Task: estimate the r²SCAN result for hexagonal Rh2Al5 (P6_3/mmc).
Answer: constant-volume heat capacity at 50 K 23.8 J/(mol K), constant-volume heat capacity at 100 K 79.1 J/(mol K), constant-volume heat capacity at 200 K 135.1 J/(mol K), constant-volume heat capacity at 298 K 154.0 J/(mol K), constant-volume heat capacity at 600 K 169.4 J/(mol K) and constant-volume heat capacity at 1000 K 172.9 J/(mol K)